| crystal | functional | remark | computed Tauc optical gap [eV] | real part of the refractive index at 633 nm |
|---|---|---|---|---|
| Si₃₂.₅B₇.₆O₂₇N₃₂.₉ glass | r2SCAN with HSE06's shift | a learned potential made the glass | 4.951 | 1.787 |
| amorphous Ti74Al26 oxide | r2SCAN with HSE06's shift | a learned potential made the glass | 4.021 | 2.255 |
| Zr₁₄.₈La₁₀.₈Hf₇.₆Sr₂.₉O₆₃.₉ glass | r2SCAN with HSE06's shift | a learned potential made the glass | 5.208 | 2.086 |
| Al₃₁.₂W₅.₅O₆₃.₃ glass | r2SCAN with HSE06's shift | a learned potential made the glass | 4.269 | 1.754 |